DFT results

Task: estimate the PET-OMat-S (machine-learned potential) result for Hf3Pt (space group Pm-3n).
Answer: unit-cell volume (8 atoms) 157.8 Å³

Q: What does DFT-HSE06 give for HgIn4SSb4 (space group R3m)?
A: The unit-cell volume (hexagonal axes, Z = 3) is 1003 Å³.

Task: estimate the DFT-r2SCAN result for BeNi3Si2Ti3 (space group P-62m).
Answer: unit-cell volume (Z = 1) 112.2 Å³ and volume per atom 12.47 Å³

Q: What does SevenNet-l3i5 (machine-learned potential) give for Na2O5Si2 (space group P4/mmm)?
A: The unit-cell volume (9 atoms) is 80.36 Å³.